Mg2HfS4 (P4122) by r2SCAN meta-GGA -> average Bader volume per Mg atom 6.1 Å3, average Bader volume per Hf atom 12.2 Å3, average Bader volume per S atom 31.4 Å3